formula & symmetry & functional & unit cell volume (hexagonal axes, 6 atoms) [Å³] \\
\hline
rhombohedral Sb & R-3m & PET-OMAD-S (machine-learned potential) & 178.6 \\